hexagonal MoS2(0001) on rock-salt LiF(100) / r²SCAN+rVV10 / work of separation 0.304 J/m² / shortest distance across the interface 2.97 Å / potential step due to the interface dipole 0.0724 eV
bilayer PtTeSe / r²SCAN+rVV10 (remark: this method failed a lab check: work of separation) / work of separation 0.384 J/m²